Calculated properties

SrBiPtO6 in P312; r2SCAN meta-GGA; formation energy per atom: -1.32 eV per atom
GeNiPt2 in Fmmm; r2SCAN meta-GGA; √⟨u_a²⟩ of Ge at 298 K: 0.083 Å; root-mean-square displacement of germanium atoms along b at 298 K: 0.086 Å; square root of the c-axis mean-square displacement (MSD) of Ge at 298 K: 0.077 Å
Sc2Te3 in Immm; MS2; calculated minimum direct band gap: 0.911 eV
InPaPt6 in P4/mmm; r2SCAN meta-GGA; plasma frequency: 1.22 eV; rms Fermi velocity ⟨v_F²⟩^(1/2): 4.30 ×10⁵ m/s; electrical resistivity times electron MFP: 149 ×10⁻¹⁶ Ω m²; plasma frequency along the direction where it is lowest: 1.05 eV; ħω_p (max): 1.30 eV; product of bulk resistivity and mean free path (ρ0λ) along the optimal axis: 130 ×10⁻¹⁶ Ω m²